Calculations on CdGaSbS (R3m) (temperature: 300, bands: hse06, carriers: electrons, doping: 18) with AMSET without the carriers' screening of phonons (r2SCAN's bands fitted to HSE06's, without spin-orbit coupling) yield a Seebeck coefficient with 10¹⁸ electrons per cm³ at 300 K by AMSET of -223 μV/K, a peak power factor with electrons at 300 K by AMSET of 4.6 μW/(cm K²), a peak power factor with electrons at 300 K by AMSET along the best axis of 6.0 μW/(cm K²), a ratio of the best axis's peak power factor with electrons at 300 K by AMSET to the worst axis's at that doping of 1.5 and a peak figure of merit with electrons at 300 K for an assumed lattice of 0.12.